{"compound": "orthorhombic PbZrO3 (lead zirconium oxide)", "space_group": "Amm2, orthorhombic", "method": "r²SCAN", "maximum clamped-ion Pockels coefficient [pm/V]": 0.87}
{"compound": "InGaSnF6", "space_group": "P3m1", "method": "r2SCAN and r2SCAN+rVV10", "maximum clamped-ion Pockels coefficient [pm/V]": 0.67}
{"compound": "hexagonal (H3O)In(HPO3)2", "space_group": "P63mc, hexagonal", "method": "r2SCAN and r2SCAN+rVV10", "maximum clamped-ion Pockels coefficient [pm/V]": 0.24}